Simulation summary

PBEsol+SOC run on Cr₃NPt (P4̄m2, tetragonal) finished: electronic density of states near the Fermi level (within about 0.4 eV) = 1.044 states/eV per atom, maximum local spin moment = 1.190 Bohr magnetons, largest single-atom μ_orb (magnitude) = 0.041 Bohr magnetons
r²SCAN+rVV10 run on Zr0.37La0.36Hf0.27O1.56N0.173 glass (remark: a learned potential made the glass) finished: harmonic vibrational heat capacity per unit mass at 100 K = 0.151 J/g·K, harmonic vibrational heat capacity per unit mass at 150 K = 0.221 J/g·K, harmonic vibrational heat capacity per unit mass at 200 K = 0.274 J/g·K, harmonic vibrational heat capacity per unit mass at 250 K = 0.312 J/g·K, harmonic vibrational heat capacity per unit mass at room temperature = 0.338 J/g·K, harmonic vibrational heat capacity per unit mass at 400 K = 0.371 J/g·K
r²SCAN+U run on IrLaNiO₆ (P312, trigonal) finished: energy above the convex hull = 42 meV atom⁻¹, density ρ = 6.89 g/cm3, E_form (SOC) = -1.731 eV atom⁻¹
r2SCAN run on AgGaIn (Pmmm, orthorhombic) finished: average partial charge on silver by Bader partitioning = -0.33 e, average partial charge on indium by Bader partitioning = 0.21 e, average partial charge on gallium by Bader partitioning = 0.12 e
r²SCAN+rVV10 run on C₁₇H₁₃ClCuN₄O₄ (P1̄, triclinic) finished: 2p-projected electron count per N site in the occupied bands = 3.1, VBM-referenced center of mass of the occupied N 2p partial DOS = -6.06 eV, 1s-projected electron count per H site in the occupied bands = 0.7, VBM-referenced center of mass of the occupied H 1s partial DOS = -6.33 eV, 3p-projected electron count per Cl site in the occupied bands = 5.7, VBM-referenced center of mass of the occupied Cl 3p partial DOS = -1.33 eV
r2SCAN run on B₅Pd₁₄Y₂ (I4₁/amd, tetragonal) finished: DOS at E_F = 0.33 per eV per atom
r2SCAN run on GeNTi₆ (R3̄m, rhombohedral) finished: magnitude of e²qQ/h at the Ge site = 30.9 MHz, frequency of the uppermost Ge NQR line = 5.15 MHz, principal component of the electric field gradient at the nitrogen site = 0.56 ×10²¹ V/m², EFG asymmetry parameter η at the N site = 0.00, magnitude of e²qQ/h at the N site = 0.278 MHz, frequency of the uppermost N NQR line = 0.209 MHz
r²SCAN+rVV10 run on Ca₃Se₄Sn (R3̄m, rhombohedral) finished: volume = 26.3 A^3/atom